Computed values

1. FeB-type TiSi [Pnma]: RPBE cell volume V (Z = 4) 121.8 Å³
2. monoclinic Mg₂CaSrCl₈ [P2/m]: r²SCAN+rVV10 unit-cell volume 302.5 Å³, number of formula units Z 1, volume per atom 25.21 Å³
3. trigonal Bi₂Mn₂Sr [P3̄m1]: HISS (remark: not the ground state) unit cell volume (Z = 1) 157.5 Å³
4. tetragonal SnNb₂Ti [P4₂/mmc]: r2SCAN meta-GGA volume of the conventional unit cell 147.8 Å³, number of formula units Z 2, volume per atom 18.48 Å³
5. orthorhombic SnZnCdO₄ [Pmc2₁]: DFT (PBEsol) unit-cell volume 167.0 Å³, number of formula units Z 2
6. Na2ScSbS4 [P2/m]: TM unit cell volume 167.6 Å³, number of formula units Z 1
7. monoclinic MgCaF₄ [C2/c]: r2SCAN meta-GGA cell volume 293.5 Å³, number of atoms in the cell 24
8. monoclinic GaInAs₂ [Cm]: DFT (PBE) volume of the conventional unit cell 425.2 Å³, number of formula units Z 4, volume per atom 26.58 Å³